First-principles data

Calculations on TmCrTeO6 (P-31c, #163) with r²SCAN+U yield a conduction-band effective mass parallel to the ab plane of 0.79 m_e and an electron effective mass m_e* along the c direction of 1.0 m_e.

Calculations on the rubidium nickel protactinium selenide RbNiPaSe3 (Cmcm, #63) with r²SCAN+rVV10 yield an electron effective mass along the a axis of 5.7 m_e.

With DFT (r2SCAN), we obtain for the barium beryllium hydride Ba2BeH6 (P-3m1, #164) a conduction-band effective mass parallel to the ab plane of 0.73 m_e and an electron effective mass m_e* along the c direction of 0.28 m_e.

Calculations on C8H16Ba2O14 (P-1, #2) with r²SCAN+rVV10 yield an electron mass 3° off the c-axis of 3.9 m_e.

Calculations on Sn2SiSe4 (Cm, #8) with r²SCAN+rVV10 yield an effective mass of electrons at an angle of 11° to [101] of 0.26 m_e, an electron mass parallel to the b-axis of 0.44 m_e and an effective mass of electrons at an angle of 15° to [10−1] of 0.81 m_e.

With DFT (r2SCAN), we obtain for the rubidium thallium lead fluoride RbTlPbF4 (I4mm, #107) a conduction-band effective mass parallel to the ab plane of 0.52 m_e and an electron effective mass m_e* along the c direction of 3.8 m_e.

Calculations on the sodium manganese iodide Na5MnI8 (Cmmm, #65) with r²SCAN+U+rVV10 yield an electron effective mass along the a axis of 2.7 m_e, an electron effective mass m_e* along the c direction of 5.4 m_e and an electron mass parallel to the b-axis of 24 m_e.

With DFT (r2SCAN), we obtain for ordered BaMgGe0.5Si0.5 (P-6m2, #187) a conduction-band effective mass parallel to the ab plane of 0.18 m_e and an electron effective mass m_e* along the c direction of 0.92 m_e.

With DFT (r2SCAN), we obtain for Cs2SrV4O12 (P4/mmm) a conduction-band effective mass parallel to the ab plane of 3.4 m_e and an electron effective mass m_e* along the c direction of 3.1 m_e.

With r²SCAN+U, we obtain for RaCoTeO6 (C2) an electron effective mass at 4° from the normal to the bc plane of 6.6 m_e, an electron mass 4° off the c-axis of 38 m_e and an electron mass parallel to the b-axis of 42 m_e.

Calculations on Ce6CrSi2S14 (P1) with DFT (r2SCAN) yield an electron effective mass at 14° from the normal to the bc plane of 8.2 m_e, an effective mass of electrons at an angle of 11° to [11−1] of 18 m_e and a m_e* at 19° from the (010) plane normal of 29 m_e.

Calculations on InGaMoO6 (P42nm) with DFT (r2SCAN) yield a conduction-band effective mass parallel to the ab plane of 1.3 m_e and an electron effective mass m_e* along the c direction of 0.53 m_e.